Simulation summary

- diholmium trisulfide (Pnma): HSE06+D3 unit-cell volume (20 atoms) 403.2 Å³
- Ga23Ge2As12P11 (P3m1): HSE06 unit-cell volume 1046 Å³, number of formula units Z 1
- Sr2Zr2N5 (P4/mmm): LDA unit-cell volume 139.3 Å³, number of formula units Z 1
- CaBe2Sb2 (P-3m1): PBEsol unit-cell volume (Z = 1) 108.1 Å³